Calculated properties

Compound, Symmetry, Case, Theory, "Defect's formation energy in mid-gap, under the growth that favours it [eV]", "Interstitial's formation energy in mid-gap, from its element [eV]"
BiY₃O₆, R3̄, point defect Mnᵢ, "the study of a defect (r²SCAN, against HSE06's band edges)", 3.43, 1.21
copper(I) dicyanamide (CuC₂N₃), Cmcm, point defect Znᵢ, "the study of a defect (r²SCAN+rVV10, against HSE06's band edges)", 2.31, 1.65